DFT results

| Compound | Symmetry | Theory | n(U 6d) per atom summed over filled states | n(U 5f) per atom summed over filled states | Centroid of the occupied U 5f PDOS (EF = 0) [eV] | n(W 5d) per atom summed over filled states | Centroid of the occupied W 5d PDOS (EF = 0) [eV] | n(C 2p) per atom summed over filled states |
|---|---|---|---|---|---|---|---|---|
| UWC2 | Pnma | r2SCAN | 2.7 | 2.8 | -1.24 | 4.5 | -3.76 | 3.0 |